Calculations on the point defect V_Al in theta-Al2O3 with HSE yield a trap level E_t − E_v (0/-1) of 1.17 eV, a trap depth E_c − E_t (0/-1) of 5.40 eV, a trap level E_t − E_v (-1/-2) of 1.88 eV and a trap depth E_c − E_t (-1/-2) of 4.69 eV.